Calculated properties

When Pm4C2O (R-3m) is calculated with rev-vdW-DF2, the energy barrier for interlayer sliding is 2.10 meV/Å^2 and the interlayer sliding barrier (at the harder gap if there are two) is 2.10 meV/Å^2.